DFT results

We ran r²SCAN+rVV10 on InBS₃ [C2/c] and found that its density is 3.76 g/cm³, its energy above competing phases is 31 meV/atom and its cohesive energy is 4.23 eV/atom.

When Ga₃PbO₆ [R3̄] is calculated with r²SCAN, the density is 7.16 g/cm³, the energy above competing phases is 312 meV/atom and the cohesive energy is 4.37 eV/atom.

We ran r²SCAN on AlSn3Cu2 [Fmm2] and found that its density is 7.378 g/cm³, its mean distance to the nearest neighbour is 2.756 Å, its lattice constant a is 5.475 Å, its lattice constant b is 9.143 Å, its lattice constant c is 9.176 Å and its mean distance from Al to its 15 nearest neighbours is 3.196 Å.

We ran r²SCAN on Y₂N [R3̄m] and found that its density is 5.02 g/cm³, its energy above competing phases is 78 meV/atom, its cohesive energy is 5.57 eV/atom and its states at Fermi level is 0.34 per eV per atom.

We ran r²SCAN on CuAuRhY [Pmmm] and found that its density is 11.11 g/cm³, its mean distance to the nearest neighbour is 2.794 Å, its lattice constant a is 3.932 Å, its lattice constant b is 3.969 Å, its lattice constant c is 4.330 Å and its mean distance from the Cu site to its 12 nearest neighbours is 2.885 Å.

We ran r²SCAN on Ga₃IrY₃ [Cmcm] and found that its density is 7.43 g/cm³, its energy above competing phases is 56 meV/atom, its cohesive energy is 4.79 eV/atom and its states at Fermi level is 0.62 per eV per atom.

When V₈B [Cmcm] is calculated with r²SCAN, the density is 6.17 g/cm³, the energy above competing phases is 16 meV/atom, the cohesive energy is 5.05 eV/atom and the states at Fermi level is 1.19 per eV per atom.

We ran r²SCAN on ilmenite-type VCuO₃ [R3̄] and found that its density is 5.47 g/cm³, its energy above competing phases is -4 meV/atom and its cohesive energy is 5.33 eV/atom.

We ran r²SCAN on MoAgBa₂O₆ [C2/m] and found that its density is 6.61 g/cm³.

When RbPb2BiSe4 [R3m] is calculated with r²SCAN+rVV10, the density is 6.94 g/cm³, the energy above competing phases is 8 meV/atom and the cohesive energy is 3.33 eV/atom.

We ran r²SCAN on In₂YNaCl₆ [R3] and found that its density is 3.109 g/cm³, its mean distance to the nearest neighbour is 2.756 Å, its lattice constant a is 7.499 Å, its lattice constant c is 18.23 Å and its mean distance from the Cl site to its 4 nearest neighbours is 2.971 Å.

When BaGd2S4 [Pnma] is calculated with r²SCAN, the density is 5.21 g/cm³, the energy above competing phases is -65 meV/atom and the cohesive energy is 5.56 eV/atom. Experiment gives it a density of 5.13 g/cm³ (CaFe2O4 type, pycnometry).